HfAuZn4 (11-20) surface (space group P6/mmm, hexagonal), film 6.4 angstroms in thickness; r²SCAN+D3(BJ)+SOC (remark: doubtful: it includes the strain energy of another functional's geometry); surface energy per unit area 1.70 J/m^2
Ca2BiF (001) surface (space group P21/c, monoclinic), film 10.3 angstroms in thickness; HSE06; surface energy per unit area 0.32 J/m^2
ZnInSbTe (221) surface (space group Cc, monoclinic); r²SCAN+rVV10; surface energy per unit area 0.55 J/m^2
U2Ir2Sn (space group P4/mbm), (100) surface, 3.8 Å film; PET-OMat-S (machine-learned potential); surface energy per unit area 1.52 J/m^2
LiSc2O3 (010) surface (space group Immm, orthorhombic); r²SCAN+rVV10; surface energy per unit area 1.31 J/m^2
VMo (310) surface (space group Pm-3m, cubic); r²SCAN; surface energy per unit area 3.21 J/m^2
AlTeI (100) surface (space group P21/c, monoclinic); r²SCAN; surface energy per unit area 0.03 J/m^2
Sc5Ir4Ga (110) surface (space group Cmmm, orthorhombic); r²SCAN; surface energy per unit area 1.86 J/m^2
LiCuCl4 (11-1) surface (space group P21/c, monoclinic); r²SCAN+rVV10; surface energy per unit area 0.27 J/m^2
face-centered tetragonal In (001) surface, In termination above In; r²SCAN; surface energy per unit area 0.35 J/m^2 [lab value: In (I4/mmm): mean surface energy 0.6 J/m²]
MgCrFe2B4 (001) surface (space group Pmmm, orthorhombic); PBEsol; surface energy per unit area 1.69 J/m^2
Sc6Zr2Ag (10-10) surface (space group P-62m, hexagonal), film 7.3 angstroms in thickness; BEEF-vdW (remark: doubtful: it includes the strain energy of another functional's geometry); surface energy per unit area 1.55 J/m^2
Ba3Mn2WO9 (10-10) surface (space group P-3m1, trigonal), a half-occupied layer of O termination above BaMnO, 2 O and BaWO; r²SCAN; surface energy per unit area 1.03 J/m^2
ZrPtGa2 (001) surface (space group Pnma, orthorhombic), film 9.8 angstroms in thickness; MACE-MPA-0 (machine-learned potential); surface energy per unit area 1.57 J/m^2
Y2Sc2Te3Se2S2 (space group P2/m), (10-1) surface; r²SCAN; surface energy per unit area 0.32 J/m^2
ordered Sr0.25Ca0.75O (021) surface (space group Cmmm, orthorhombic); r²SCAN; surface energy per unit area 0.70 J/m^2
LaYO2Te (100) surface (space group I4mm, tetragonal), film 8.0 angstroms in thickness; r²SCAN; surface energy per unit area 0.91 J/m^2
BeZnS2 (11-20) surface (space group Cm, monoclinic), film 3.6 angstroms in thickness; LDA (remark: doubtful: it includes the strain energy of another functional's geometry); surface energy per unit area 0.52 J/m^2
AgMg3Pd(PO4)3 (10-1) surface (space group C2/c, monoclinic); r²SCAN+rVV10; surface energy per unit area 1.05 J/m^2
Co8Au (space group I4/mmm), (001) surface, 3.5 Å film; HSE06 (remark: doubtful: it includes the strain energy of another functional's geometry); surface energy per unit area 1.56 J/m^2
Mg4Pt2Ag (0001) surface (space group R-3m, rhombohedral), film 14.2 angstroms in thickness; LDA (remark: doubtful: it includes the strain energy of another functional's geometry); surface energy per unit area 1.13 J/m^2
Ba6Te2Se3S (512) surface (space group C2/m, monoclinic), Ba2TeSe (out of Ba6Te2Se3S) termination above Ba4TeSe2S (out of Ba6Te2Se3S) and Ba6Te2Se3S; r²SCAN+rVV10; surface energy per unit area 0.57 J/m^2
Ru (space group R-3m), (0001) surface, 4.3 Å film; rev-vdW-DF2; surface energy per unit area 2.81 J/m^2
BiScS2 (11-3) surface (space group P21/m, monoclinic); r²SCAN; surface energy per unit area 0.41 J/m^2